{"compound": "strontium tetraborate", "space_group": "Pmn21", "method": "vdW-DF-cx", "unit cell volume [Å³]": 201.4, "number of atoms in the cell": 24}
{"compound": "SrGaInS4", "space_group": "P4/nbm", "method": "PBEsol", "unit cell volume (14 atoms) [Å³]": 333.2}
{"compound": "LuAlBr6", "space_group": "C2", "method": "r2SCAN+D3(BJ)-ATM+SOC", "unit-cell volume [Å³]": 486.0, "number of formula units Z": 2}
{"compound": "Ag3BrI2", "space_group": "Imm2", "method": "r2SCAN", "unit cell volume (Z = 2) [Å³]": 405.3}
{"compound": "trirutile-type lithium hexafluorogermanate", "method": "HSE06", "volume of the unit cell [Å³]": 186.6, "number of atoms in the cell": 18, "volume per atom [Å³]": 10.37}
{"compound": "RuPdSi", "space_group": "F-43m", "method": "PBEsol", "conventional cell volume [Å³]": 175.4, "number of atoms in the cell": 12, "volume per atom [Å³]": 14.61}
{"compound": "Ti3NiSi4", "space_group": "Pm", "method": "PBE", "unit cell volume [Å³]": 114.0, "number of formula units Z": 1}
{"compound": "Cd2HgBe2S5", "space_group": "R3m", "method": "r2SCAN", "unit-cell volume (hexagonal axes) [Å³]": 624.1, "number of atoms in the cell": 30, "volume per atom [Å³]": 20.80}
{"compound": "Zr2CN", "space_group": "R-3m", "method": "SevenNet-0 (machine-learned potential)", "conventional cell volume (hexagonal axes, Z = 3) [Å³]": 152.9, "volume per atom [Å³]": 12.74}
{"compound": "Ca2Au2Mg3ZnGa2", "space_group": "C2", "method": "r2SCAN", "volume of the conventional unit cell (20 atoms) [Å³]": 416.5}
{"compound": "Sn2O", "space_group": "P-3m1", "method": "PBE", "unit cell volume (3 atoms) [Å³]": 61.97, "volume per atom [Å³]": 20.66}
{"compound": "VPF", "space_group": "Cmmm", "method": "PBEsol", "remark": "not the ground state", "unit cell volume (Z = 4) [Å³]": 170.0}
{"compound": "YScTe", "space_group": "P4/nmm", "method": "PBEsol", "unit cell volume [Å³]": 144.7, "number of atoms in the cell": 6}
{"compound": "Lu5N3O3", "space_group": "Pmm2", "method": "SevenNet-l3i5 (machine-learned potential)", "cell volume [Å³]": 205.2, "number of formula units Z": 1}
{"compound": "SnGeSb3O10", "space_group": "C2", "method": "r2SCAN", "cell volume V [Å³]": 379.6, "number of formula units Z": 2}
{"compound": "La2Ir2GeSi", "space_group": "P4mm", "method": "r2SCAN+SOC", "unit-cell volume (6 atoms) [Å³]": 133.0}